Simulation summary

Crystal  Space group  Case  Theory  Remark  Result
YAgSn  No. 186  -  r2SCAN+SOC  The undoped crystal's own electrons and holes change the coefficient by 10 μV/K or more up to 10²⁰ per cm³ at 300 K, up to 10²⁰ at 600 K and up to 10²¹ at 900 K, and the second set's often at heavier doping and lower temperature too. Those values, of which some even have their sign reversed, hang on the overlap, and on giving electrons and holes the same relaxation time. r2SCAN can close a real gap. HSE06 gives these bands no gap  intrinsic thermopower at 300 K -15 μV/K; intrinsic thermopower at 600 K -26 μV/K; intrinsic thermopower at 900 K -29 μV/K
NdCuS2  P21/c  Mg on Cu's site  DFT-HSE06  4f levels left out  (+1/0) donor level above the valence band 2.05 eV; (+1/0) donor level below the conduction band 0.02 eV
Cr3C2(001) [Pnma]/Ti2GaC(0001) [P63/mmc] interface  -  -  r2SCAN+rVV10  -  work of separation 4.90 J m-2; shortest interfacial contact distance 2.23 angstrom; ΔΦ (Cr3C2 relative to Ti2GaC) 0.16 eV
BaMg2Bi2(0001) [P-3m1]/AlSb(110) [F-43m] interface  -  -  r2SCAN+rVV10  -  work of separation 0.65 J m-2; shortest interfacial contact distance 2.73 angstrom; interfacial dipole shift -0.79 eV